Computed values

formula & space group & theory & remark & result \\
\hline
LaFe2Ge2 & I4/mmm & MACE-MPA-0 (machine-learned potential) & - & unit cell volume (10 atoms) 177.3 Å³ \\
GaB$_3$P$_2$Sb$_2$ & No. 35 & LDA & - & unit cell volume (Z = 2) 260.0 Å³ \\
SrVF$_6$ & No. 225 & PET-OMat-S (machine-learned potential) & - & unit cell volume 642.7 Å³; number of formula units Z 4 \\
Ti$_2$MoAl$_3$ & No. 65 & r²SCAN & - & unit cell volume (12 atoms) 187.2 Å³; volume per atom 15.60 Å³ \\
BiCuO$_2$ & No. 13 & PBEsol & - & unit cell volume (Z = 2) 140.7 Å³ \\
La2Zr2O7 & Fd-3m & r²SCAN & - & unit cell volume (Z = 8) 1265 Å³ \\
LaFe2Si2 & I4/mmm & r²SCAN & - & unit cell volume (10 atoms) 171.5 Å³ \\
CaSb2SnO6 & R3 & r²SCAN & doubtful & unit cell volume (hexagonal axes, 30 atoms) 493.8 Å³; volume per atom 16.46 Å³ \\
WC-type VN & - & PET-OMat-S (machine-learned potential) & - & unit cell volume 17.22 Å³; number of formula units Z 1; volume per atom 8.610 Å³ \\
Ti & Fm-3m & r²SCAN & - & unit cell volume (4 atoms) 69.48 Å³ \\
MnRu$_2$Sn & No. 123 & MACE-MPA-0 (machine-learned potential) & - & unit cell volume (4 atoms) 61.11 Å³ \\
Hf$_3$Pd$_4$ & No. 148 & r²SCAN & - & unit cell volume (hexagonal axes) 739.6 Å³; number of atoms in the cell 42; volume per atom 17.61 Å³ \\